{"compound": "monoclinic ordered Sc₀.₁₂₅Al₀.₈₇₅N", "space_group": "No. 8", "method": "DFT (r2SCAN)", "powder SHG coefficient [pm/V]": 2.90, "largest second-harmonic generation d coefficient for all-parallel polarisations [pm/V]": 4.36, "Miller's delta [pm/V]": 0.067}